First-principles data

| Formula | Symmetry | Theory | Remark | Result |
|---|---|---|---|---|
| monoclinic SrBi₂O₄ (strontium bismuth oxide) | #12 | PET-OMAD-S+D3(BJ) (machine-learned potential) | - | conventional cell volume 461.7 Å³; number of atoms in the cell 28; volume per atom 16.49 Å³ |
| CaCoO3 | Cmcm | r2SCAN | - | cell volume 197.8 Å³; number of atoms in the cell 20 |
| tetragonal Lu-Sc-Pd-Bi compound Lu₂Sc₃Pd₅Bi₅ | #119 | r2SCAN+rVV10 | - | conventional cell volume 685.2 Å³; number of atoms in the cell 30 |
| orthorhombic ZnB₁₂C₂ | #74 | r2SCAN | - | cell volume V (60 atoms) 433.2 Å³ |
| orthorhombic Ba-Sr-Pd-Al compound BaSrPd₂Al₄ | #38 | BEEF-vdW | - | unit cell volume 382.8 Å³; number of atoms in the cell 16; volume per atom 23.92 Å³ |
| orthorhombic CaNiGaGe (calcium nickel gallium germanide) | #63 | r2SCAN | - | volume of the conventional unit cell 294.2 Å³; number of atoms in the cell 16; volume per atom 18.39 Å³ |
| Cd4ZnHgSe6 | P1 | PBEsol | - | conventional cell volume (Z = 1) 326.1 Å³ |
| trigonal Hg₃SSe₂ | #156 | PET-OMat-S (machine-learned potential) | - | cell volume 354.6 Å³; number of formula units Z 2; volume per atom 29.55 Å³ |
| AuAlF5 | P4/n | rVV10 | - | volume of the conventional unit cell (14 atoms) 205.1 Å³ |
| ErPSe4 | I41/amd | PBEsol | - | unit cell volume (Z = 4) 642.4 Å³ |
| ThMnAsN | P4/nmm | r2SCAN | - | volume of the conventional unit cell 152.2 Å³; number of formula units Z 2 |
| MgSe2I | P2 | r2SCAN+rVV10 | - | volume of the conventional unit cell 233.4 Å³; number of atoms in the cell 8 |
| orthorhombic CuSrBaGeSi₂ | #69 | r2SCAN | - | cell volume V (Z = 8) 1175 Å³; volume per atom 24.47 Å³ |
| orthorhombic Fe-Ru-Co-Ni compound FeRu₃CoNi₂ | #38 | r2SCAN | doubtful | unit cell volume 340.9 Å³; number of formula units Z 4 |
| HfZrO4 | Cmmm | r2SCAN | - | cell volume V 151.7 Å³; number of atoms in the cell 12 |
| B2 RuHf | #221 | PW91 | - | unit cell volume 34.19 Å³; number of atoms in the cell 2; volume per atom 17.09 Å³ |